Simulation summary

1. B$_{3}$N$_{2}$As (P6$_{3}$/mmc, no. 194), in the unit cell of B$_{3}$N$_{2}$P: DFT-HSE06 calculated smallest direct gap 0.255 eV
2. HfSiO4 (I41md), at 15 GPa: HSE06@PBE calculated smallest direct gap 5.407 eV
3. HfSi$_{3}$O$_{8}$ (Pmm2, no. 25): DFT-HSE06 calculated smallest direct gap 5.230 eV
4. skutterudite CeFe₄P₁₂: DFT (LDA) calculated smallest direct gap 0.445 eV; vs experimental value: optical gap = 0.23 eV (filled skutterudite, optical)